Computed values

trigonal SrLaNi2As2 (strontium lanthanum nickel arsenide) (space group No. 164) / r2SCAN / average Bader charge of Sr 1.40 e / average Bader charge of La 1.57 e / average Bader charge of Ni -0.34 e / average Bader charge of As -1.15 e
TiVGa (space group P4/nmm) / r2SCAN / average Bader charge of V 0.40 e / average Bader charge of Ga -1.01 e
FeWO4 (space group Pbcn) / r²SCAN+U / average Bader charge of Fe 1.55 e / average Bader charge of W 3.17 e / average Bader charge of O -1.18 e
monoclinic Na2In2Se3S (space group No. 5) / r²SCAN+rVV10 / average Bader charge of Na 0.86 e / average Bader charge of In 1.21 e / average Bader charge of Se -1.01 e / average Bader charge of S -1.11 e
Tl2Np2HfS6 (space group C2/m) / r²SCAN+rVV10 / average Bader charge of Tl 0.63 e / average Bader charge of Np 1.88 e / average Bader charge of Hf 2.22 e / average Bader charge of S -1.21 e
TaNi9In2 (space group P4/mmm) / r2SCAN / average Bader charge of Ta 1.35 e / average Bader charge of Ni -0.27 e / average Bader charge of In 0.54 e
rhombohedral MgSbF6 (space group No. 148) / r2SCAN / average Bader charge of Mg 1.80 e / average Bader charge of Sb 2.84 e / average Bader charge of F -0.77 e
orthorhombic CaAg2SiS4 (space group No. 23) / r2SCAN / average Bader charge of Ag 0.41 e / average Bader charge of Ca 1.59 e / average Bader charge of Si 2.69 e / average Bader charge of S -1.27 e